With r²SCAN, we obtain for InTi$_2$ZrN (space group P4/mmm) a plasma frequency of 1.86 eV, a root-mean-square Fermi velocity of 2.26 ×10⁵ m/s, a figure of merit ρ$_{0λ}$ of 35.0 ×10⁻¹⁶ Ω m², a ħω_p,min of 1.81 eV, a largest principal value of ω$_p$ of 1.94 eV and a resistivity × MFP along the best axis of 34.5 ×10⁻¹⁶ Ω m².

Calculations on the V$_2$TaC(001) surface (space group P4/nmm) (slab: large) with r²SCAN yield an adsorption energy E$_{ads}$ of O at the r2SCAN level of -2.679 eV.

Calculations on Mo$_3$Ti (space group Fm$\bar{3}$m) with r²SCAN yield a shear modulus of 68.6 GPa, a Young's modulus of 187 GPa, a Poisson ratio of 0.36, a crystal density of 8.96 g/cc, a bulk modulus B of 230 GPa and a universal anisotropic index of 0.68.

Calculations on Al$_2$SbP (space group I$\bar{4}$2d) with HSE06+SOC yield an intrinsic electrical conductivity in the a direction divided by the relaxation time at 900 K of 0.00021 ×10¹⁸ per Ω m s and a σ$_{cc}$/τ at zero doping and T = 900 K of 0.00017 ×10¹⁸ per Ω m s.

Calculations on CoPuO$_6$H$_2$ (space group P$\bar{1}$) with r²SCAN+U yield an electron effective mass for density of states calculations of 3.4 m_e, a N$_C$ (300 K) of 1.6e+20 cm^-3, an E(next same-spin CB) − E(lowest CB) of 0.18 eV, a separation between the spin-up and spin-down conduction band minima of 0.57 eV, an effective mass of holes of 2.7 m_e and a hole density-of-states effective mass of 3.5 m_e.

With r²SCAN, we obtain for Ga$_3$Au$_2$MgCa$_2$ (space group Cm) a shear modulus of 34.0 GPa, a Young's modulus of 87.2 GPa, a Poisson ratio of 0.28, a crystal density of 7.17 g/cc, a bulk modulus B of 64.9 GPa and a universal anisotropic index of 0.48.

With r²SCAN+rVV10, we obtain for C$_{20}$H$_{14}$ClNO$_4$ (space group P$\bar{1}$) an electron effective mass of 19.00 m_e.

Calculations on C₇H₁₃EuN₂O₁₂ (space group P1̄) with r²SCAN+rVV10 yield a stiffness coefficient c$_{44}$ of 5.5 GPa, a stiffness coefficient c$_{55}$ of 3.0 GPa, a stiffness coefficient c$_{66}$ of 21.3 GPa, a stiffness coefficient c$_{14}$ of 0.6 GPa, a stiffness coefficient c$_{15}$ of 0.6 GPa and a stiffness coefficient c$_{16}$ of -1.1 GPa.

With HSE, we obtain for VPt3 (space group Pm-3m) (-1% uniaxial strain along [111]) a wavenumber of the lowest-lying optical phonon at the Brillouin zone centre (negative if imaginary) of 122.9 cm-1.

Calculations on conduction electrons in La$_4$O$_4$Se$_2$S (space group Amm2) with r²SCAN+SOC yield a thermopower S with 1e+18 carriers/cm³ at 900 K of -661 uV/K, a thermopower S with 1e+19 carriers/cm³ at 900 K of -463 uV/K, a thermopower S with 1e+20 carriers/cm³ at 900 K of -271 uV/K and a thermopower S with 1e+21 carriers/cm³ at 900 K of -101 uV/K.

Calculations on Tl$_2$NaAsF$_6$ (space group Fm$\bar{3}$m) with r²SCAN yield a 4p orbital population per As atom (occupied states) of 1.2, an occupied As 4p band centre relative to the VBM of -5.51 eV, a 2p orbital population per F atom (occupied states) of 5.6 and an occupied F 2p band centre relative to the VBM of -3.61 eV.

With r²SCAN+rVV10, we obtain for GaAgSiSe$_4$ (space group I$\bar{4}$) (for T = 300 K) a lattice thermal conductivity along the a axis of 2.2 W/m-K, a LTC along the b-axis of 2.2 W/m-K and a phonon thermal conductivity parallel to c of 2.3 W/m-K.